Calculated properties

We ran PBE on SrKCO3F [P-6m2] and found that its unit cell volume (Z = 1) is 117.1 Å³.
When MgS [P42/mnm] is calculated with HSE06, the cell volume (Z = 4) is 189.5 Å³.
We ran HSE06 on CuMo [Pmma] and found that its cell volume V (4 atoms) is 54.65 Å³.
When BiLaTe [Pnma] is calculated with r2SCAN+rVV10, the unit cell volume is 394.1 Å³, the number of atoms in the cell is 12 and the volume per atom is 32.84 Å³.
We ran r2SCAN+rVV10 on HgSr2As2 [Cmc21] and found that its cell volume is 567.6 Å³, its number of formula units Z is 4 and its volume per atom is 28.38 Å³.
When Al4RhNiIr [Amm2] is calculated with HSE12s, the cell volume (Z = 2) is 197.2 Å³ and the volume per atom is 14.08 Å³.
When CuGeF6 [P-1] is calculated with r2SCAN, the unit cell volume is 93.44 Å³ and the number of formula units Z is 1.
When CdAgCsO2 [Cmme] is calculated with r2SCAN, the unit cell volume is 423.8 Å³, the number of atoms in the cell is 20 and the volume per atom is 21.19 Å³.
We ran PBEsol on PtIrBaO6 [P312] (remark: doubtful) and found that its conventional cell volume is 135.3 Å³, its number of formula units Z is 1 and its volume per atom is 15.03 Å³.
When hexagonal diamond Si [P63/mmc] is calculated with r2SCAN, the volume of the unit cell (4 atoms) is 80.45 Å³ and the volume per atom is 20.11 Å³.
We ran r2SCAN on Fe7Co3 [P3m1] and found that its conventional cell volume (10 atoms) is 116.2 Å³ and its volume per atom is 11.62 Å³.
We ran r2SCAN on Au2Ta3N2 [P63/mmc] and found that its volume of the unit cell (Z = 2) is 191.7 Å³.